{"formula": "Hg2Pb4S5Se", "sg": "P3m1, #156", "xc": "DFT (PBEsol)", "unit cell volume [Å³]": 378.5, "number of formula units Z": 1}